First-principles data

| Crystal | Symmetry | Theory | Result |
|---|---|---|---|
| LiLaCdAs2 | P3m1, #156 | r²SCAN | volume of the conventional unit cell (10 atoms) 241.7 Å³ |
| In3GaAs2Sb2 | Pmm2, #25 | LDA | volume of the conventional unit cell 235.4 Å³; number of formula units Z 1; volume per atom 29.43 Å³ |
| BaNiSi2 | P21/m | HSE06 | volume of the conventional unit cell 161.8 Å³; number of formula units Z 2 |
| Si6C5Ge | Cm, #8 | PBE | volume of the conventional unit cell (24 atoms) 287.9 Å³ |